r2SCAN gives Ba4Cu3Ga (Pmm2) a density of states at the Fermi level of 0.87 per eV per atom.
r2SCAN predicts that Nd3Ni6Ga2 (Im-3m, no. 229) has a density of states at the Fermi level of 0.73 per eV per atom.
r2SCAN predicts that Sc3Pd2Zn4 (C2/m, no. 12) has a density of states at the Fermi level of 0.62 per eV per atom.
r2SCAN predicts that La2NiCu2 (C2/m, no. 12) has a density of states at the Fermi level of 0.55 per eV per atom.
r2SCAN gives MgPtAu2 (I-4m2, no. 119) a density of states at the Fermi level of 0.23 per eV per atom.
r2SCAN predicts that V6SiC3 (P21/m, no. 11) has a density of states at the Fermi level of 0.54 per eV per atom.
r2SCAN predicts that Ca3Pt6SiB2 (R-3m, no. 166) has a density of states at the Fermi level of 0.31 per eV per atom.
r2SCAN predicts that Rh2SiSb (Pmn21, no. 31) has a density of states at the Fermi level of 0.21 per eV per atom.
r2SCAN gives HfPdAg (C2/m, no. 12) a density of states at the Fermi level of 0.33 per eV per atom.
r2SCAN predicts that Ti2NbBi (P4/mmm, no. 123) has a density of states at the Fermi level of 0.74 per eV per atom.
r2SCAN predicts that CaPd2Au (P4/mmm, no. 123) has a density of states at the Fermi level of 0.29 per eV per atom.
r2SCAN gives Zr3CrMn8 (P1, no. 1) a density of states at the Fermi level of 0.68 per eV per atom.
r2SCAN gives Sc4RuSb (P21/m, no. 11) a density of states at the Fermi level of 0.57 per eV per atom.
r2SCAN gives Ta2VB2 (P4/mbm) a density of states at the Fermi level of 0.29 per eV per atom.
r2SCAN predicts that W4Mn3 (P6/mmm, no. 191) has a density of states at the Fermi level of 0.59 per eV per atom.
r2SCAN predicts that BaCaSn3 (Cmcm, no. 63) has a density of states at the Fermi level of 0.31 per eV per atom.
r2SCAN+rVV10 gives Mn2CrSe6 (C2/m) a density of states at the Fermi level of 0.27 per eV per atom.
r2SCAN gives Mg5Ni6Si (Immm, no. 71) a density of states at the Fermi level of 0.58 per eV per atom.
r2SCAN predicts that Mg2NiSn2 (C2/m, no. 12) has a density of states at the Fermi level of 0.31 per eV per atom.
r2SCAN predicts that Sm3Ru2Ge4 (C2/m, no. 12) has a density of states at the Fermi level of 0.43 per eV per atom.
r2SCAN gives BaSn3 (R-3m, no. 166) a density of states at the Fermi level of 0.50 per eV per atom.
r2SCAN predicts that URuH5 (Immm, no. 71) has a density of states at the Fermi level of 0.34 per eV per atom.
r2SCAN gives Sc2Ni2In (P4/mbm, no. 127) a density of states at the Fermi level of 0.53 per eV per atom.
r2SCAN gives Rh5Ga4Al (P4/mmm) a density of states at the Fermi level of 0.27 per eV per atom.
r2SCAN predicts that VCuZn6 (P4/mmm, no. 123) has a density of states at the Fermi level of 0.41 per eV per atom.
r2SCAN gives NiAl4 (C2/c) a density of states at the Fermi level of 0.32 per eV per atom.
r2SCAN predicts that RhSi64 (P-43m) has a density of states at the Fermi level of 0.11 per eV per atom.
r2SCAN predicts that CaVGe3 (P63/mmc, no. 194) has a density of states at the Fermi level of 0.38 per eV per atom.
r2SCAN gives LaYPdCu (Amm2) a density of states at the Fermi level of 0.82 per eV per atom.
r2SCAN gives La2Rh5Ga4 (Fmmm, no. 69) a density of states at the Fermi level of 0.41 per eV per atom.
r2SCAN predicts that MnRh6Zn5 (Cmmm) has a density of states at the Fermi level of 0.54 per eV per atom.
r2SCAN gives Ca4Zn3Si (Pmm2, no. 25) a density of states at the Fermi level of 0.55 per eV per atom.